First-principles data

NiAs-type SnCu by BEEF-vdW => DOS within ~0.2 eV of EF 0.349 states/eV per atom, average Fermi velocity 11.50 10⁵ m/s